Formula & Space group & Method & Total spin moment per formula unit [μB] \\
\hline
RaBaAu & R3m & DFT (r2SCAN) & 0.00 \\
Li₂Pd₄GeSi & #123 & r2SCAN+rVV10 & 0.00 \\